First-principles data

Within r²SCAN, TlBa2O3Br (P4/nmm) is found to have an electron effective mass m* of 0.31 m₀.

C14H16F3NO2 (P-1) was studied in r2SCAN+rVV10, where its electron effective mass m* equals 8.80 m₀.

Within rVV10, C4H5BrClN3 (P-1) (under an applied pressure of 0.5 GPa) (remark: doubtful) is found to have an electron effective mass m* of 4.03 m₀.

CaMgTi4O10 (Amm2) (+1% uniaxial strain along [001]) was studied in r²SCAN (remark: doubtful), where its electron effective mass m* equals 1.37 m₀.

Within LDA, C14H12Ag2F6N4S4 (P-1) is found to have an electron effective mass m* of 2.23 m₀.

Within r²SCAN, LiAsSe2 (Cc) is found to have an electron effective mass m* of 0.36 m₀.

CsTlZnF6 (Imma) was studied in r²SCAN, where its electron effective mass m* equals 0.73 m₀.

C8H8ClNO6 (P-1) (under an applied pressure of 6 GPa) was studied in LDA, where its electron effective mass m* equals 2.04 m₀.